DFT results

formula, symmetry, functional, remark, result
AuAgBr4, "C2/c, monoclinic", HSE06+D3(BJ), -, enthalpy of formation -0.43 eV atom⁻¹
LaScHfPt2, I-4m2, r2SCAN, "metallic, and in good metals electrons carry most of the heat", "bulk-to-shear modulus ratio 4.12; longitudinal acoustic velocity 3.70 km/s; vt 1.59 km/s; mean sound speed 1.79 km/s; Debye temperature (ΘD) 188 K; κph,min 0.47 W m⁻¹ K⁻¹"